{"compound": "SrZnPF", "space_group": "P4/nmm", "method": "mBEEF", "unit cell volume [Å³]": 148.6, "number of atoms in the cell": 8, "volume per atom [Å³]": 18.57}
{"compound": "KAu3Tl4", "space_group": "P4/mmm", "method": "r2SCAN meta-GGA", "unit cell volume [Å³]": 223.8, "number of formula units Z": 1}
{"compound": "TiPtZn2", "space_group": "F-43m", "method": "r2SCAN meta-GGA", "unit cell volume (Z = 4) [Å³]": 232.6}
{"compound": "LaAuZn", "space_group": "Pnma", "method": "r2SCAN meta-GGA", "unit cell volume (12 atoms) [Å³]": 273.5}